Calculated properties

SmRu4Sn6 (I-42m), 99Ru Mössbauer spectrum
functional: DFT-r2SCAN
Ru isomer shift relative to Ru metal: -0.50 mm/s
Ru quadrupole coupling constant: 0.41 mm/s
principal component of the electric field gradient at the ruthenium site: 5.27 ×10²¹ V/m²
η_Q(Ru): 0.12

Pt1 Ru1 Sc2 (Fm-3m), 99Ru Mössbauer parameters
functional: DFT-r2SCAN
Ru isomer shift relative to Ru metal: -0.23 mm/s
Ru quadrupole coupling constant: 0.00 mm/s